DFT results

Compound  Symmetry  Functional  Mean CLTE (200 K) [ppm/°C]  Mean CLTE (300 K) [ppm/°C]  Mean CLTE (400 K) [ppm/°C]  Mean CLTE (500 K) [ppm/°C]  Mean CLTE (700 K) [ppm/°C]  Mean CLTE (1000 K) [ppm/°C]
ordered Ge0.5Si0.5O2  P3_121, no. 152  r2SCAN  6.2  7.8  8.7  9.2  9.8  10.1